DFT results

C40 tantalum digermanide, compare: mixture by LDA against the same mixture relaxed again => energy in LDA above the mixture of its competing phases -89 meV per atom
Cu13Ta6Nb6O36 in C2/m, compare: mixture by LDA against the same mixture relaxed again => energy in LDA above the mixture of its competing phases 68 meV per atom